| Compound | Space group | Functional | Result |
|---|---|---|---|
| Ge$_{2}$P$_{2}$S$_{6}$ | Pc | r²SCAN+rVV10 | P$_{sp}$ 45.6 μC/cm2; switching energy barrier ΔE (upper limit) 51.6 meV per atom; potential-well depth of the polar phase (upper limit) 11.4 meV per atom; upper bound on the ideal switching field 32.4 MV/cm; total-energy difference E(nonpolar reference) − E(polar) 11.4 meV per atom |
| strontium zinc fluoride (Sr$_{4}$Zn$_{3}$F$_{14}$) | P$\bar{6}$2m | r²SCAN | P$_{sp}$ 0.0 μC/cm2 |